Calculated properties

When mobile electrons in wurtz-kesterite SnZnLi<sub>2</sub>Se<sub>4</sub> is calculated with HSE06+SOC, the peak relaxation-time-normalized power factor at 300 K with S at least 100 μV K⁻¹ in absolute value is 2.4 ×10¹⁰ W/(m K² s). We ran r²SCAN+SOC on p-type transport in monoclinic TlH<sub>5</sub>P<sub>2</sub>O<sub>8</sub> [C2/c] (remark: The holes are so heavy that they may hop rather than move in bands, which the calculation assumes) and found that its largest ratio of power factor to scattering time at 300 K is 5.0 ×10¹⁰ W/(m K² s). When mobile electrons in cubic Mg<sub>6</sub>SiO<sub>8</sub> [Fm-3m] is calculated with r²SCAN+SOC, the largest ratio of power factor to scattering time at 300 K is 2.6 ×10¹⁰ W/(m K² s), the largest ratio of power factor to scattering time at 600 K is 7.3 ×10¹⁰ W/(m K² s) and the largest ratio of power factor to scattering time at 900 K is 13 ×10¹⁰ W/(m K² s). We ran r²SCAN+SOC on electrons in C7H7CaNO6 [C2/c] (remark: The electrons are so heavy that they may hop rather than move in bands, which the calculation assumes) and found that its largest ratio of power factor to scattering time at 300 K is 8.4 ×10¹⁰ W/(m K² s), its largest ratio of power factor to scattering time at 600 K is 10 ×10¹⁰ W/(m K² s) and its largest ratio of power factor to scattering time at 900 K is 10 ×10¹⁰ W/(m K² s). When mobile electrons in monoclinic LaSeO<sub>3</sub>F [P2<sub>1</sub>/m] is calculated with r²SCAN+SOC, the largest ratio of power factor to scattering time at 300 K is 12 ×10¹⁰ W/(m K² s), the largest ratio of power factor to scattering time at 600 K is 23 ×10¹⁰ W/(m K² s) and the largest ratio of power factor to scattering time at 900 K is 28 ×10¹⁰ W/(m K² s). When electrons in C16H16CdN6O8 [P-1] is calculated with HSE06+SOC (remark: The electrons are so heavy that they may hop rather than move in bands, which the calculation assumes), the largest ratio of power factor to scattering time at 300 K is 6.0 ×10¹⁰ W/(m K² s), the largest ratio of power factor to scattering time at 600 K is 5.9 ×10¹⁰ W/(m K² s) and the largest ratio of power factor to scattering time at 900 K is 5.3 ×10¹⁰ W/(m K² s). We ran r²SCAN+SOC on p-type transport in hexagonal NbYN<sub>2</sub> [P6<sub>3</sub>/mmc] (remark: The undoped crystal's own electrons and holes change the coefficient by 10 μV/K or more up to 10¹⁸ per cm³ at 300 K, up to 10¹⁹ at 600 K and up to 10²⁰ at 900 K, and the second set's often at heavier doping and lower temperature too. Those values hang on the gap, and on giving electrons and holes the same relaxation time. r2SCAN usually makes a gap too narrow. HSE06 gives these bands a gap of 0.35 eV) and found that its largest ratio of power factor to scattering time at 300 K is 2.5 ×10¹⁰ W/(m K² s), its largest ratio of power factor to scattering time at 600 K is 6.1 ×10¹⁰ W/(m K² s) and its largest ratio of power factor to scattering time at 900 K is 10 ×10¹⁰ W/(m K² s). When holes in antifluorite Mg2Sn [Fm-3m] is calculated with HSE06+SOC, the largest ratio of power factor to scattering time at 300 K is 6.6 ×10¹⁰ W/(m K² s), the largest ratio of power factor to scattering time at 600 K is 24 ×10¹⁰ W/(m K² s) and the largest ratio of power factor to scattering time at 900 K is 50 ×10¹⁰ W/(m K² s). We ran r²SCAN+SOC on mobile electrons in orthorhombic AgB<sub>3</sub>O<sub>5</sub> [Pna2<sub>1</sub>] and found that its largest ratio of power factor to scattering time at 300 K is 3.8 ×10¹⁰ W/(m K² s), its largest ratio of power factor to scattering time at 600 K is 9.7 ×10¹⁰ W/(m K² s) and its largest ratio of power factor to scattering time at 900 K is 16 ×10¹⁰ W/(m K² s). When p-type transport in monoclinic HfK<sub>2</sub>F<sub>6</sub> [C2/c] is calculated with r²SCAN+SOC (remark: The holes are so heavy that they may hop rather than move in bands, which the calculation assumes), the largest ratio of power factor to scattering time at 300 K is 7.9 ×10¹⁰ W/(m K² s), the largest ratio of power factor to scattering time at 600 K is 5.8 ×10¹⁰ W/(m K² s) and the largest ratio of power factor to scattering time at 900 K is 4.5 ×10¹⁰ W/(m K² s). When p-type transport in rhombohedral BiLaO<sub>3</sub> [R-3] is calculated with r²SCAN+SOC, the largest ratio of power factor to scattering time at 300 K is 9.3 ×10¹⁰ W/(m K² s), the largest ratio of power factor to scattering time at 600 K is 15 ×10¹⁰ W/(m K² s) and the largest ratio of power factor to scattering time at 900 K is 17 ×10¹⁰ W/(m K² s). We ran HSE06+SOC on mobile electrons in tetragonal Zr<sub>3</sub>Sr<sub>4</sub>O<sub>10</sub> [I4/mmm] and found that its peak relaxation-time-normalized power factor at 600 K with S at least 100 μV K⁻¹ in absolute value is 14 ×10¹⁰ W/(m K² s) and its peak relaxation-time-normalized power factor at 900 K with S at least 100 μV K⁻¹ in absolute value is 26 ×10¹⁰ W/(m K² s).